Simulation summary

crystal; symmetry; system; theory; remark; effective mass of electrons [m_0]
monoclinic strontium pentafluoroaluminate; C2/c; -; r²SCAN; -; 0.57
monoclinic ordered BiSbSTe1.5Se0.5; Cm; -; r²SCAN+D3(BJ); -; 0.16
triclinic FrMn2O4; P-1; -; r²SCAN+U; -; 2.00
monoclinic Tl2Cu2ZrS4; C2/m; -; r²SCAN; -; 0.46
tetragonal ordered Cd0.5Zn0.5Se2C2N2; I-4; -; r²SCAN; -; 1.50
rhombohedral RbBrI6; R-3m; -; GGA-PBEsol; -; 0.22
SrLuF5; C2/c; -; r²SCAN; -; 0.61
SrInO6I; P312; -; r²SCAN; -; 0.48
zinc metagermanate ilmenite; -; +4.5% shear strain between [1-100] and [0001]; GGA-PBEsol; -; 0.23
triclinic Ca(OH)I·4H2O; P-1; -; r²SCAN+rVV10; -; 0.40
monoclinic C8H5FO4; P21/m; -; r²SCAN+rVV10; -; 3.00
Hf3Pt3As4; I-43d; -; r²SCAN; -; 0.57
PdPuI6; C2/m; -; r²SCAN+rVV10; -; 4.50
monoclinic C10H10Br2N6O2Zn; P21/m; -; r²SCAN+rVV10; -; 3.20
trigonal KTbSnCl6; P-31c; -; r²SCAN+rVV10; -; 3.30
rhombohedral Ga6AlP6As; R3m; -; EV93; doubtful; 0.33
triclinic ordered AgZnAl0.5In0.5Se3; P1; -; r²SCAN; -; 0.12
hexagonal CsPbCO3H; P-6m2; at 4.5 GPa; r²SCAN; -; 0.16
C14H14N4O4; P-1; +1.5% biaxial strain in the (001) plane; r²SCAN+rVV10; doubtful; 3.13
orthorhombic ordered GeSe0.25Te0.75; Pmc21; -; r²SCAN+rVV10; -; 0.20
monoclinic RbUI4; C2/m; -; r²SCAN+rVV10; -; 1.40
perovskite gadolinium indate; -; -; r²SCAN; -; 0.41
triclinic C44H22F4N4; P-1; -; r²SCAN+rVV10; -; 2.30
AgFe2F8; C2/m; -; r²SCAN+U; -; 5.60